With DFT-PBEsol, we obtain for TlCa2NbO6 (P21/c) a conventional cell volume of 257.0 Å³ and a number of formula units Z of 2.
Calculations on Pb₃O₄ (#55) with DFT-r2SCAN yield a conventional cell volume of 237.8 Å³ and a number of formula units Z of 2.